Simulation summary

AlS [P63/mmc] by HSE06+D3 -> total magnetic moment per formula unit 0.00 μB
Ba2SrO3 [Immm] by r2SCAN meta-GGA -> total magnetic moment 0.00 μB per formula unit
CdNb2O6 [Pbcn] by r2SCAN+rVV10 -> total magnetic moment 0.00 μB per formula unit
TiTaN3 [Ibca] by r2SCANh -> magnetic moment 0.00 μB per formula unit